Simulation summary

Compound  Space group  Method  Result
Ca4Ti3O10  P21/c  HSE06  conventional cell volume 395.4 Å³; number of atoms in the cell 34
In$_{2}$GaAlSb$_{2}$P$_{2}$  P1, no. 1  r2SCAN  conventional cell volume 216.2 Å³; number of atoms in the cell 8; volume per atom 27.02 Å³
triclinic O<sub>5</sub>Sc<sub>2</sub>Tc  P-1, triclinic  r2SCAN  conventional cell volume 192.8 Å³; number of formula units Z 2
monoclinic KTe<sub>3</sub>TlZr  P2<sub>1</sub>/m, monoclinic  r2SCAN+rVV10  conventional cell volume (12 atoms) 405.2 Å³
cubic CoNbSi  F-43m, cubic  LDA  conventional cell volume (12 atoms) 170.1 Å³
tetragonal Ge<sub>5</sub>SiSn<sub>2</sub>  I-42m, tetragonal  PBEsol  conventional cell volume 403.2 Å³; number of formula units Z 2
In2Al6N5As3  P3m1  PBEsol  conventional cell volume (16 atoms) 247.3 Å³; volume per atom 15.46 Å³
trigonal N<sub>2</sub>NiO<sub>6</sub>  P-3, trigonal  r2SCAN+U+rVV10  conventional cell volume 91.17 Å³; number of atoms in the cell 9